Simulation summary

- Hf (#166): r2SCAN meta-GGA unit cell volume (hexagonal axes, 9 atoms) 202.0 Å³